SrMgRu2Ge2 (P4mm) / r2SCAN meta-GGA / shear modulus μ 38.7 GPa / elastic modulus (E) 97.4 GPa / Poisson's ratio 0.26 / ρ_calc 6.24 g cm⁻³ / hydrostatic bulk modulus 62.5 GPa / universal anisotropy 1.4